DFT results

AgNaO (#139)
functional: r2SCAN
Fröhlich electron–LO-phonon coupling constant α for the conduction band: 0.96
electron Fröhlich polaron binding energy E_pol: 44.5 meV
effective mass of the large electron polaron: 0.715 m_e
Fröhlich coupling constant for holes: 2.31
large-polaron binding energy E_p (holes): 110.4 meV

Mg3Nb6O11 (#164)
functional: r2SCAN
Fröhlich electron–LO-phonon coupling constant α for the conduction band: 1.10
electron Fröhlich polaron binding energy E_pol: 84.6 meV
Fröhlich coupling constant for holes: 1.38
large-polaron binding energy E_p (holes): 106.4 meV
Fröhlich polaron mass for holes: 2.475 m_e